DFT results

## Fm-3m NaCl(100) on Pm-3m ScF3(100)
r²SCAN+rVV10 with HSE06 band edges results
valence offset (film less substrate): 2.44 eV
conduction offset (film less substrate): 0.330 eV

## film of RbSmS₂(101̄4) on tetragonal BaTiO₃(210)
r²SCAN+rVV10 with HSE06 band edges results
remark: 4f levels left out
valence offset (film less substrate): 1.13 eV
conduction offset (film less substrate): 0.936 eV